DFT results

1. Li2PbZrF8 (No. 82): r2SCAN unit cell volume (Z = 2) 300.0 Å³, volume per atom 12.50 Å³
2. NbB (No. 62): r2SCAN unit-cell volume 91.42 Å³, number of formula units Z 4
3. Ba2Zn2GaGe (Pmmn): r2SCAN unit-cell volume (12 atoms) 339.5 Å³
4. La2ZnPtO6 (R-3): r2SCAN+rVV10 volume of the unit cell (hexagonal axes, Z = 3) 371.5 Å³
5. Al3PAs2 (Cm): GFN1-xTB (tight binding) unit cell volume (24 atoms) 515.8 Å³, volume per atom 21.49 Å³
6. TiMoAl4 (No. 38): r2SCAN+SOC cell volume 183.3 Å³, number of formula units Z 2
7. YScInN3 (No. 107): PBE unit cell volume (12 atoms) 158.5 Å³
8. Li2BaP4 (No. 70): r2SCAN unit cell volume 1148 Å³, number of atoms in the cell 56
9. La4Cr4SeS (No. 12): HISS+SOC (remark: not the ground state; doubtful) unit cell volume 477.5 Å³, number of formula units Z 2
10. MgZnC (No. 93): vdW-DF3-opt1 cell volume (Z = 4) 145.5 Å³, volume per atom 12.12 Å³
11. PdAu8 (No. 139): r2SCAN unit cell volume (Z = 2) 310.2 Å³
12. Nb4Ru3Al (P4/mmm): r2SCAN unit cell volume 129.3 Å³, number of atoms in the cell 8
13. Ag2CuAl9 (No. 123): PET-OMat-S (machine-learned potential) unit cell volume (Z = 1) 195.4 Å³
14. LaLuOs4P4 (No. 123): r2SCAN volume of the unit cell (Z = 1) 167.2 Å³
15. Mg4ZrAg (No. 123): r2SCAN+rVV10 volume of the conventional unit cell (6 atoms) 123.0 Å³
16. Zr8Ga3Co (P422): r2SCAN volume of the unit cell 238.4 Å³, number of atoms in the cell 12